Simulation summary

Crystal & Symmetry & Functional & Cell volume V (hexagonal axes, Z = 3) [Å³] \\
\hline
Mn$_2$AuC & R$\bar{3}$m & r2SCAN & 146.2 \\